DFT results

| Compound | Symmetry | Functional | Conduction-band effective mass [mₑ] |
|---|---|---|---|
| AlNbO4 | I41md, tetragonal | r2SCAN | 1.90 |